First-principles data

Fe2I8NaTl (C2/m, monoclinic) / r²SCAN+U+rVV10 / E_above_hull 89 meV/atom / mass density 4.50 g/cc / spin-orbit-corrected formation energy per atom -0.477 eV atom⁻¹